Crystal	Symmetry	Case	Functional	Thermoelectric power at 900 K and a carrier density of 1e+18 cm⁻³ [μV K⁻¹]	Thermoelectric power at 900 K and a carrier density of 1e+19 cm⁻³ [μV K⁻¹]	Thermoelectric power at 900 K and a carrier density of 1e+20 cm⁻³ [μV K⁻¹]	Thermoelectric power at 900 K and a carrier density of 1e+21 cm⁻³ [μV K⁻¹]
Mg1 S1 Se1 Zn1	P3m1, #156	p-type conduction	HSE06 with spin–orbit coupling	654	456	267	120